{"compound": "Nb2WCr", "space_group": "P4/mmm", "method": "DFT (r2SCAN)", "average imaginary part of the interband relative permittivity (800–2500 nm)": 39}
{"compound": "KTl2Sb", "space_group": "Cmcm", "method": "r2SCAN+rVV10", "average imaginary part of the interband relative permittivity (800–2500 nm)": 15}
{"compound": "ZrPt12In3", "space_group": "P4/mmm", "method": "DFT (r2SCAN)", "average imaginary part of the interband relative permittivity (800–2500 nm)": 34}
{"compound": "NiSn", "space_group": "P6_3/mmc", "method": "DFT (r2SCAN)", "average imaginary part of the interband relative permittivity (800–2500 nm)": 19}
{"compound": "La6P5F", "space_group": "C2/m", "method": "r2SCAN+rVV10", "average imaginary part of the interband relative permittivity (800–2500 nm)": 2.7}
{"compound": "ScPd2Si", "space_group": "Cmcm", "method": "DFT (r2SCAN)", "average imaginary part of the interband relative permittivity (800–2500 nm)": 26}
{"compound": "PtAu2Zn", "space_group": "P4/mmm", "method": "DFT (r2SCAN)", "average imaginary part of the interband relative permittivity (800–2500 nm)": 38}
{"compound": "La2Zn4AlGe3", "space_group": "P-4m2", "method": "DFT (r2SCAN)", "average imaginary part of the interband relative permittivity (800–2500 nm)": 39}
{"compound": "Y2HfPt9", "space_group": "P4/mmm", "method": "DFT (r2SCAN)", "average imaginary part of the interband relative permittivity (800–2500 nm)": 15}
{"compound": "Ba2Ir3", "space_group": "Cmce", "method": "DFT (r2SCAN)", "average imaginary part of the interband relative permittivity (800–2500 nm)": 28}
{"compound": "Hf2Ga2Al", "space_group": "C2/m", "method": "DFT (r2SCAN)", "average imaginary part of the interband relative permittivity (800–2500 nm)": 30}
{"compound": "Mo3Rh2Ir3", "space_group": "Immm", "method": "DFT (r2SCAN)", "average imaginary part of the interband relative permittivity (800–2500 nm)": 71}